Task: estimate the DFT-r2SCAN result for CsPdPu2S4 [Cmcm].
Answer: saturation magnetization 0.52 T and spin polarization of the density of states at the Fermi level 77 %

Q: What does DFT-r2SCAN give for Y$_2$AuGa$_3$ [#8]?
A: The saturation magnetization is 0.041 T and the spin polarization of the density of states at the Fermi level is 45 %.

Q: What does r2SCAN+U give for AgCuCo$_2$F$_8$ [#65]?
A: The saturation magnetization is 0.32 T and the spin polarization of the density of states at the Fermi level is 100 %.

Task: estimate the r2SCAN+rVV10 result for La$_2$Sc$_2$BiSb [#107].
Answer: saturation magnetization 0.24 T and spin polarization of the density of states at the Fermi level 26 %

Task: estimate the DFT-r2SCAN result for Ba$_2$Rh$_3$O$_9$ [#197].
Answer: saturation magnetization 0.28 T and spin polarization of the density of states at the Fermi level -100 %

Q: What does r2SCAN+rVV10 give for CeAm3As4 [Cmmm]?
A: The saturation magnetization is 1.06 T and the spin polarization of the density of states at the Fermi level is 100 %.

Task: estimate the r2SCAN+U result for LiMoO2 [R-3m].
Answer: saturation magnetization 0.00 T and energetic preference for ferromagnetism over the lowest-lying alternative ordering -229 meV per magnetic atom

Q: What does DFT-r2SCAN give for NaNpO$_2$(AsO$_4$) [#2]?
A: The saturation magnetization is 0.082 T.

Task: estimate the r2SCAN+rVV10 result for Ag$_2$PbPuBr$_8$ [#2].
Answer: saturation magnetization 0.12 T

Q: What does r2SCAN+rVV10 give for Ba3UTe7 [Imm2]?
A: The saturation magnetization is 0.056 T and the spin polarization of the density of states at the Fermi level is 57 %.

Q: What does DFT-r2SCAN give for ScTi$_2$Fe$_9$ [#166]?
A: The saturation magnetization is 1.26 T and the spin polarization of the density of states at the Fermi level is -29 %.

Q: What does DFT-r2SCAN give for Sc8IrIn2 [Immm]?
A: The saturation magnetization is 0.19 T and the spin polarization of the density of states at the Fermi level is 47 %.

Q: What does DFT-r2SCAN give for Cs$_2$InF$_6$ [#186]?
A: The saturation magnetization is 0.064 T and the spin polarization of the density of states at the Fermi level is -100 %.

Task: estimate the r2SCAN+U result for SrAg$_3$Co$_4$O$_{12}$ [#204].
Answer: saturation magnetization 0.40 T and spin polarization of the density of states at the Fermi level 100 %

Task: estimate the DFT-r2SCAN result for FeCoNiIr [#47].
Answer: saturation magnetization 1.51 T and spin polarization of the density of states at the Fermi level -33 %

Q: What does r2SCAN+U give for BaSrCaFeO$_6$ [#216]?
A: The saturation magnetization is 0.34 T and the spin polarization of the density of states at the Fermi level is -100 %.